DFT results

FeCo2B (Pnma) by r2SCAN+DMFT at 600 K with a fixed double counting, paramagnetic, with an assumed rate for phonons → ρ(T = 600 K) calculated within DMFT 91 μΩ-cm